Task: estimate the r2SCAN meta-GGA result for interstitial O in Ti2GeSi3 in C2221.
Answer: net spin moment change of the simulation cell after inserting one oxygen atom 0.00 Bohr magnetons